Calculated properties

WC gives MoRhCu2 (space group P4/mmm) a unit cell volume of 52.79 Å³, a number of formula units Z of 1 and a volume per atom of 13.20 Å³.

r²SCAN+rVV10 predicts that AlPS4 (space group I222) has a unit-cell volume of 292.9 Å³ and a number of formula units Z of 2.

r2SCAN gives FeAs (space group I41md) a unit cell volume (Z = 4) of 118.4 Å³.

r2SCAN gives MgInGa3 (space group P21/c) a unit-cell volume of 414.8 Å³ and a number of formula units Z of 4.

r2SCAN gives TiIr (space group Pm-3m) a unit cell volume of 29.88 Å³, a number of atoms in the cell of 2 and a volume per atom of 14.94 Å³.

r2SCAN gives MnRuCu3As (space group P21/m) a volume of the conventional unit cell (Z = 8) of 636.0 Å³ and a volume per atom of 13.25 Å³.

r2SCAN predicts that NiCu4Zn (space group P-6) has a unit cell volume (Z = 1) of 69.06 Å³.

r²SCAN+D3(BJ)-ATM predicts that C7H5N (space group Pc) has a volume of the unit cell (26 atoms) of 267.5 Å³.

PBE gives CaNi2P2 (space group I4/mmm) a unit-cell volume of 143.9 Å³, a number of formula units Z of 2 and a volume per atom of 14.39 Å³.

HSE06+D3 gives Fe2GeO4 (space group Fd-3m) (remark: D3 may have made this false) a conventional cell volume (56 atoms) of 586.9 Å³.

r²SCAN+U predicts that Sr3NiRhO6 (space group R-3c) has a unit-cell volume (hexagonal axes) of 881.1 Å³ and a number of atoms in the cell of 66.

MACE-MPA-0 (machine-learned potential) gives Sc2Hf3C4O (space group R3m) a unit cell volume (hexagonal axes, Z = 3) of 376.2 Å³ and a volume per atom of 12.54 Å³.

optB88-vdW predicts that SrAuSi3 (space group I4mm) has a cell volume (Z = 2) of 198.7 Å³.

r2SCAN gives AgAuSn (space group R3m) a unit cell volume (hexagonal axes) of 184.2 Å³, a number of atoms in the cell of 9 and a volume per atom of 20.46 Å³.

r2SCAN gives Pd4SiP (space group I41/amd) a unit-cell volume of 368.9 Å³ and a number of atoms in the cell of 24.

HSE06 gives CaPbTeO6 (space group P312) a cell volume V of 126.4 Å³ and a number of atoms in the cell of 9.